Formula; Symmetry; Method; Remark; Result
KNaO; P4/nmm; HSE06 hybrid DFT; -; "unit cell volume 98.34 Å³; number of atoms in the cell 6; volume per atom 16.39 Å³"
cubic YCd5; #216; DFT (PBEsol); -; "unit cell volume (24 atoms) 538.2 Å³; volume per atom 22.43 Å³"
trigonal Ag2In2Sb; #164; r2SCAN+rVV10; -; "unit cell volume 119.2 Å³; number of atoms in the cell 5"
WPd3; Pm-3n; r2SCAN meta-GGA; -; unit cell volume (8 atoms) 120.8 Å³
cubic Ba3LaV2Mo2O12; #224; r2SCAN meta-GGA; -; "unit cell volume (Z = 2) 510.4 Å³; volume per atom 12.76 Å³"
RbAmGeS4; P21; r2SCAN+rVV10; -; "unit cell volume 372.8 Å³; number of formula units Z 2"
tetragonal TaCoNi2; #139; r2SCAN meta-GGA; -; "unit cell volume 96.48 Å³; number of formula units Z 2"
tetragonal PbZnTe2; #115; WC; -; "unit cell volume 294.2 Å³; number of formula units Z 2"
tetragonal TiAgCu2; #119; EAM (force field); doubtful: it relaxed to a cell whose proportions differ from the given one's by over 8%; unit cell volume (8 atoms) 120.6 Å³
cubic MgBe3Se4; #215; PET-OMat-S (machine-learned potential); -; "unit cell volume 157.2 Å³; number of formula units Z 1"
tetragonal MoWS6; #99; PET-OMAD-S (machine-learned potential); doubtful: it relaxed to a cell whose proportions differ from the given one's by over 8%; "unit cell volume 227.0 Å³; number of atoms in the cell 8"
L12 TiRh3; -; r2SCAN meta-GGA; -; "unit cell volume 55.76 Å³; number of formula units Z 1; volume per atom 13.94 Å³"